| Crystal | Theory | Work of separation [J/m²] | Shortest distance across [Å] |
|---|---|---|---|
| Pnma Ca₃SiO(100) on F-43m BAs(110) | r2SCAN+rVV10 | 0.90 | 2.83 |